Calculated properties

Formula  Space group  Theory  Result
monoclinic intermetallic Ca₃CuAu  C2/m  DFT (r2SCAN)  resistivity times mean free path along worst axis 26.7 ×10⁻¹⁶ Ω m²
rhombohedral Ni₃C (nickel carbide)  R3̄c  DFT-PBEsol  lowest optical phonon at the zone centre (negative if imaginary) 138.0 cm⁻¹